| formula | symmetry | functional | remark | result |
|---|---|---|---|---|
| Cs2LiTlCl6 | Fm-3m, cubic | DFT-r2SCAN | - | unit cell volume (Z = 4) 1138 Å³ |
| C10H14N8O4S2 | P21/c, monoclinic | r2SCAN+rVV10 | - | unit cell volume (76 atoms) 731.9 Å³ |
| CsNa2Sc2TiSe6 | P-3m1, trigonal | DFT-r2SCAN | - | volume of the conventional unit cell 292.6 Å³; number of atoms in the cell 12 |
| Ga2Sn2S5 | Pna21, orthorhombic | DFT-PBEsol | - | volume of the conventional unit cell 824.0 Å³; number of formula units Z 4 |
| DyNiIn3 | Pm-3m, cubic | DFT-PBE | - | cell volume V 320.1 Å³; number of formula units Z 3 |
| In5GaAl4P6Sb4 | Cm, monoclinic | PET-OMat-S (machine-learned potential) | - | cell volume 1086 Å³; number of atoms in the cell 40 |
| TiMo2GaC2 | P63/mmc | DFT-r2SCAN | - | unit-cell volume (Z = 2) 144.3 Å³ |
| Sm6Ni16AlSi6 | Fm-3m, cubic | DFT-r2SCAN | - | volume of the unit cell (116 atoms) 1667 Å³ |
| Hf2Pd2SiGe3 | Amm2 | PET-OMat-S (machine-learned potential) | - | unit cell volume 279.8 Å³; number of atoms in the cell 16 |
| molybdenum trioxide | P2/c, monoclinic | r2SCAN+U | - | volume of the conventional unit cell (16 atoms) 216.2 Å³ |
| Na2Bi2Se3S | Imm2, orthorhombic | DFT (LDA) | - | unit-cell volume (16 atoms) 389.8 Å³ |
| NiMnI4 | R-3m | r2SCAN+rVV10 | - | unit cell volume (hexagonal axes) 562.7 Å³; number of atoms in the cell 18 |
| BaAuH | R-3m | DFT-r2SCAN | - | conventional cell volume (hexagonal axes) 463.5 Å³; number of formula units Z 6; volume per atom 25.75 Å³ |
| lanthanum calcium oxyborate | Cm, monoclinic | DFT-HSE06 | - | cell volume (Z = 2) 466.9 Å³ |
| xenotime ytterbium phosphate | - | revPBE | - | unit cell volume (Z = 4) 299.3 Å³ |
| HfIr2In | Fm-3m, cubic | DFT-PBEsol | - | cell volume V 267.4 Å³; number of formula units Z 4 |
| rock salt gallium telluride | Fm-3m, cubic | DFT-r2SCAN | - | unit cell volume (8 atoms) 201.1 Å³ |
| GaBi | Pbcm | r2SCAN+rVV10 | - | unit cell volume 215.4 Å³; number of atoms in the cell 8 |
| Tl4SnS3 | I4/mcm, tetragonal | r2SCAN+rVV10 | - | volume of the unit cell (32 atoms) 824.6 Å³ |
| YCoC | Pmmm, orthorhombic | DFT-r2SCAN | - | unit-cell volume (Z = 3) 137.5 Å³ |
| MgMn2HgSTe3 | Pm, monoclinic | PET-OMat-S (machine-learned potential) | not the ground state | conventional cell volume 248.3 Å³; number of formula units Z 1 |
| PuTiO3Cl | C2/m, monoclinic | DFT-r2SCAN | - | volume of the unit cell (24 atoms) 379.2 Å³ |
| V3Ag2 | I4/mmm, tetragonal | vdW-DF3-opt1 | - | unit-cell volume (10 atoms) 146.3 Å³; volume per atom 14.63 Å³ |
| Be2YNbSi2 | P-3m1 | DFT-r2SCAN | - | volume of the conventional unit cell (Z = 1) 89.61 Å³; volume per atom 14.93 Å³ |
| BaCa2BN3 | P4/mmm | DFT-r2SCAN | - | unit-cell volume (Z = 1) 123.1 Å³ |
| CrRuB8 | P21/c, monoclinic | DFT-r2SCAN | - | unit cell volume (20 atoms) 156.2 Å³ |
| AgHgS | Ima2, orthorhombic | MACE-MPA-0+D3(BJ) (machine-learned potential) | - | volume of the conventional unit cell (24 atoms) 615.8 Å³ |
| CeLaTa2S2 | P4mm, tetragonal | SevenNet-l3i5 (machine-learned potential) | - | cell volume 143.8 Å³; number of formula units Z 1; volume per atom 23.96 Å³ |
| HfTa3Nb2C3 | P3m1, trigonal | PET-OMat-S (machine-learned potential) | - | unit-cell volume 129.9 Å³; number of formula units Z 1 |
| Y2SnS | R-3m, rhombohedral | DFT-r2SCAN | - | unit cell volume (hexagonal axes) 307.4 Å³; number of atoms in the cell 12 |
| Ba3NPo | Pm-3m, cubic | r2SCAN+rVV10 | - | volume of the unit cell 166.8 Å³; number of atoms in the cell 5 |
| beta-Si3N4 | P63/m | non-SCC DFTB (tight binding) | - | volume of the unit cell 146.5 Å³; number of atoms in the cell 14; volume per atom 10.46 Å³ |